Calculated properties

According to r2SCAN meta-GGA, Sc6Pd5In [Immm] has a cell volume V (Z = 2) of 446.2 Å³.
At the r2SCAN meta-GGA level, P2Rh2SSe [P21] shows a volume of the unit cell of 189.8 Å³ and a number of formula units Z of 2.